Crystal, Space group, Theory, E_form [eV atom⁻¹]
barium magnesium molybdenum fluoride (BaMgMoF7), "P21/c, monoclinic", r2SCAN+U, -3.6